Simulation summary

Pt2Ta (Fd-3m) was studied in EAM (force field) (remark: without LO-TO splitting), where its top zone-centre optical mode equals 209 1/cm.
Within MACE-MPA-0+D3(BJ) (machine-learned potential), PtSn3S2Se6 (P2/m) (remark: without LO-TO splitting) is found to have a top zone-centre optical mode of 308 1/cm.
Within DFT-LDA, Al3InP3Sb (Pmm2) ((001) biaxial strain, ε∥ = +3%, ε⊥ = 0) (remark: without LO-TO splitting) is found to have a top zone-centre optical mode of 396 1/cm.
CdBe2STe2 (C222) was studied in GGA-PBEsol (remark: without LO-TO splitting), where its top zone-centre optical mode equals 469 1/cm.